Calculations on Y4Cu3Ga (Pmm2, No. 25) with r2SCAN meta-GGA yield an Y-4d N(E_F) per eV per Y atom of 0.99, a Cu-3d N(E_F) per eV per Cu atom of 0.074, a Ga-4s N(E_F) per eV per Ga atom of 0.021 and a Ga-4p N(E_F) per eV per Ga atom of 0.64. With r2SCAN meta-GGA, we obtain for Rh4Cu15Au (P4/mmm, No. 123) a Rh-4d N(E_F) per eV per Rh atom of 1.31, a Cu-3d N(E_F) per eV per Cu atom of 0.28 and an Au-5d N(E_F) per eV per Au atom of 0.066. Calculations on LaRh4Ge6 (I-42m, No. 121) with r2SCAN meta-GGA yield a La-5d N(E_F) per eV per La atom of 0.27, a La-4f N(E_F) per eV per La atom of 0.059, a Rh-4d N(E_F) per eV per Rh atom of 0.35, a Ge-4s N(E_F) per eV per Ge atom of 0.024 and a Ge-4p N(E_F) per eV per Ge atom of 0.25. Calculations on Hf3Zr3ZnSb2 (P-62m, No. 189) with r2SCAN meta-GGA yield a Hf-5d N(E_F) per eV per Hf atom of 0.53, a Zr-4d N(E_F) per eV per Zr atom of 0.65, a Zn-3d N(E_F) per eV per Zn atom of 0.030, a Sb-5s N(E_F) per eV per Sb atom of 0.005 and a Sb-5p N(E_F) per eV per Sb atom of 0.054. With r2SCAN meta-GGA, we obtain for ScTaGa (P4/nmm, No. 129) a Sc-3d N(E_F) per eV per Sc atom of 0.31, a Ta-5d N(E_F) per eV per Ta atom of 0.46, a Ga-4s N(E_F) per eV per Ga atom of 0.008 and a Ga-4p N(E_F) per eV per Ga atom of 0.19. With r2SCAN meta-GGA, we obtain for Sr2Rh4ZnGe3 (P-4m2, No. 115) a Sr-4d N(E_F) per eV per Sr atom of 0.32, a Rh-4d N(E_F) per eV per Rh atom of 0.40, a Zn-3d N(E_F) per eV per Zn atom of 0.011, a Ge-4s N(E_F) per eV per Ge atom of 0.046 and a Ge-4p N(E_F) per eV per Ge atom of 0.37. Calculations on Hf5Rh6In (Immm, No. 71) with r2SCAN meta-GGA yield a Hf-5d N(E_F) per eV per Hf atom of 0.60, a Rh-4d N(E_F) per eV per Rh atom of 0.47, an In-5s N(E_F) per eV per In atom of 0.054 and an In-5p N(E_F) per eV per In atom of 0.31. With r2SCAN meta-GGA, we obtain for Ti6VRh5 (Immm, No. 71) a Ti-3d N(E_F) per eV per Ti atom of 0.68, a V-3d N(E_F) per eV per V atom of 0.49 and a Rh-4d N(E_F) per eV per Rh atom of 0.47. Calculations on VCoNiPt (Pmmm, No. 47) with r2SCAN meta-GGA yield a V-3d N(E_F) per eV per V atom of 1.03, a Co-3d N(E_F) per eV per Co atom of 0.83, a Ni-3d N(E_F) per eV per Ni atom of 0.54 and a Pt-5d N(E_F) per eV per Pt atom of 0.29. With r2SCAN meta-GGA, we obtain for Mo2Rh9Ir (P-1, No. 2) a Mo-4d N(E_F) per eV per Mo atom of 0.75, a Rh-4d N(E_F) per eV per Rh atom of 0.92 and an Ir-5d N(E_F) per eV per Ir atom of 0.88. Calculations on Hf6CoCu (I4/mmm, No. 139) with r2SCAN meta-GGA yield a Hf-5d N(E_F) per eV per Hf atom of 0.63, a Co-3d N(E_F) per eV per Co atom of 0.18 and a Cu-3d N(E_F) per eV per Cu atom of 0.058. With r²SCAN+rVV10, we obtain for LaPd4Bi4 (I4/m) a La-5d N(E_F) per eV per La atom of 0.47, a La-4f N(E_F) per eV per La atom of 0.052, a Pd-4d N(E_F) per eV per Pd atom of 0.24, a Bi-6s N(E_F) per eV per Bi atom of 0.033 and a Bi-6p N(E_F) per eV per Bi atom of 0.55. Calculations on CoAgAl2 (P4/mmm) with r2SCAN meta-GGA yield a Co-3d N(E_F) per eV per Co atom of 0.32, an Ag-4d N(E_F) per eV per Ag atom of 0.038 and an Al-3p N(E_F) per eV per Al atom of 0.17. Calculations on TiVRu2 (P4/mmm, No. 123) with r2SCAN meta-GGA yield a Ti-3d N(E_F) per eV per Ti atom of 0.52, a V-3d N(E_F) per eV per V atom of 1.64 and a Ru-4d N(E_F) per eV per Ru atom of 0.42. Calculations on Eu3Pd4P4 (Pmmm, No. 47) with r2SCAN meta-GGA yield a Eu-5d N(E_F) per eV per Eu atom of 0.26, a Eu-4f N(E_F) per eV per Eu atom of 1.70, a Pd-4d N(E_F) per eV per Pd atom of 0.21 and a P-3p N(E_F) per eV per P atom of 0.29. Calculations on MnAuZn4 (P6/mmm, No. 191) with r2SCAN meta-GGA yield a Mn-3d N(E_F) per eV per Mn atom of 0.44, an Au-5d N(E_F) per eV per Au atom of 0.074 and a Zn-3d N(E_F) per eV per Zn atom of 0.005.